- tetragonal ZrAu5P [P4/mmm]: r²SCAN+SOC volume of the unit cell 129.7 Å³, number of formula units Z 1
- cubic LiRhBi [F-43m]: DFT (r2SCAN) volume of the unit cell (12 atoms) 240.8 Å³, volume per atom 20.07 Å³